We ran DFT-r2SCAN on freieslebenite (AgPbSbS₃) and found that its ΔEf is -0.39 eV per atom.
We ran DFT-r2SCAN on orthorhombic ZrRhSi (Pnma, No. 62) and found that its resistivity ρa at room temperature is 100 μΩ cm, its resistivity ρb at room temperature is 70 μΩ cm and its c-axis resistivity at room temperature is 62 μΩ cm.
We ran r2SCAN+rVV10 on monoclinic SnGe₅ (P2₁/m, No. 11) (remark: doubtful: it includes the strain energy of another functional's geometry) and found that its ΔEf is 0.04 eV per atom.
When cubic Lu₄Ir₇Ge₆ (Im3̄m, No. 229) is calculated with DFT-r2SCAN, the energy below which phonons contribute half of the electrical resistivity at 77 K is 15 meV.
When the (110) surface plane of α-zirconium monosilicide (Pnma, No. 62) is calculated with DFT-r2SCAN, the E_vac − EF is 3.67 eV.
When rhombohedral GeAs (germanium arsenide) (R3m, No. 160) is calculated with r2SCAN+rVV10, the nearest-neighbour Ge–As distance is 2.45 Å.
We ran DFT-r2SCAN on monoclinic Ti₄Ge₃Si (P2₁/m, No. 11) and found that its Si rms displacement from equilibrium along a, ⟨u_a²⟩^(1/2), at 298 K is 0.069 Å, its Si rms displacement from equilibrium along b, ⟨u_b²⟩^(1/2), at 298 K is 0.064 Å and its root-mean-square displacement of silicon along the c axis at 298 K is 0.072 Å.
When cubic TiVMn₂ (Fm3̄m, No. 225) is calculated with DFT-r2SCAN, the interband ε2 at 3 eV is 18 and the interband ε2 at 5 eV is 11.
We ran DFT-PBEsol on Al2SSe2 (Imm2) and found that its static dielectric constant ε0 is 8.8.
We ran r2SCAN+rVV10 on rhombohedral Sn₂AsTe (R3̄m, No. 166) and found that its DOS(EF) (with SOC) is 0.54 per eV per atom.
We ran DFT-r2SCAN on tetragonal CuFeSe₂ (copper iron selenide) (P4̄2m, No. 111) and found that its nearest-neighbour Fe–Se distance is 2.40 Å and its nearest-neighbour Cu–Se distance is 2.43 Å.
We ran AMSET without the carriers' screening of phonons (r2SCAN's bands fitted to HSE06's, with spin-orbit coupling) on trigonal Cd₂TeS (P3m1, No. 156) and found that its polar optical phonon (POP) fraction of intrinsic hole scattering at 900 K is 90 %, its p-type power factor anisotropy at 900 K (AMSET, best-axis peak over worst-axis value at the same doping) is 32.5, its peak thermoelectric power factor (PF) for holes along the most favorable axis calculated with AMSET at 900 K is 9.1 μW/(cm K²), its AMSET-predicted p-type electrical conductivity at a carrier density of 10¹⁹ cm⁻³ and T = 900 K is 20 S/cm and its AMSET-calculated mobility at 900 K for a hole concentration of 10¹⁹ cm⁻³ is 13 cm2/V·s.